r²SCAN predicts that Na3Mn2NiP3 (Cmme, no. 67) has a cell volume V (Z = 4) of 629.6 Å³.
PBEsol gives Sr3SnTi2O9 (Cmmm, no. 65) a cell volume V (Z = 2) of 370.9 Å³.
r²SCAN predicts that Y4ZrSi (Cmcm, no. 63) has a cell volume V of 683.8 Å³ and a number of formula units Z of 4.
PBEsol gives CSi7 (I-42m, no. 121) a cell volume V (Z = 2) of 273.1 Å³.